Calculations on Pb7Se5Te2 (R-3m) with DFT (PBEsol) yield a cell volume V (hexagonal axes, Z = 3) of 1250 Å³.
With r2SCAN meta-GGA, we obtain for Co2Fe2LaKAs4 (P-4m2, no. 115) a cell volume V (Z = 1) of 197.8 Å³.
Calculations on Tl3Pb2US6 (C2/m) with r2SCAN+rVV10 yield a cell volume V of 653.5 Å³, a number of formula units Z of 2 and a volume per atom of 27.23 Å³.
With PBE+D3, we obtain for Fe2LuO4 (R-3m, no. 166) (remark: D3 may have made this false) a cell volume V (hexagonal axes) of 253.5 Å³, a number of atoms in the cell of 21 and a volume per atom of 12.07 Å³.
With PET-MAD-S 1.6 (machine-learned potential), we obtain for KRbSn2O3 (R-3m) a cell volume V (hexagonal axes) of 475.1 Å³, a number of formula units Z of 3 and a volume per atom of 22.62 Å³.
With r2SCAN meta-GGA, we obtain for NbSc2YN4 (I4/mmm, no. 139) a cell volume V (16 atoms) of 189.8 Å³.
Calculations on cubic perovskite CdCsF3 with r2SCAN meta-GGA yield a cell volume V (Z = 1) of 89.68 Å³.
With r2SCAN+D4, we obtain for Heusler GaTiNi2 (Fm-3m, no. 225) a cell volume V of 196.6 Å³ and a number of formula units Z of 4.
With r2SCAN meta-GGA, we obtain for In8PtSc2 (P4/mmm, no. 123) a cell volume V (11 atoms) of 246.8 Å³ and a volume per atom of 22.44 Å³.
With PET-OMat-S (machine-learned potential), we obtain for NbTiHf2N4 (Pmmm, no. 47) a cell volume V (8 atoms) of 88.26 Å³ and a volume per atom of 11.03 Å³.
With MACE-MPA-0 (machine-learned potential), we obtain for BaAs2P (C2/m, no. 12) a cell volume V (16 atoms) of 437.6 Å³.
With r2SCAN meta-GGA, we obtain for Mo3NbB5 (Cmcm, no. 63) a cell volume V (36 atoms) of 357.8 Å³.
Calculations on GaNiCo2 (P4/mmm, no. 123) with SevenNet-l3i5 (machine-learned potential) yield a cell volume V of 46.25 Å³, a number of formula units Z of 1 and a volume per atom of 11.56 Å³.
Calculations on SnGeSeS (Pm, no. 6) with r2SCAN+rVV10 yield a cell volume V of 193.4 Å³ and a number of formula units Z of 2.
Calculations on In5NP2As2 (R3m, no. 160) with PET-MAD-S 1.6 (machine-learned potential) yield a cell volume V (hexagonal axes, 30 atoms) of 735.5 Å³.
Calculations on AlGa4As5 (R3m, no. 160) with GFN1-xTB (tight binding) yield a cell volume V (hexagonal axes) of 706.7 Å³ and a number of formula units Z of 3.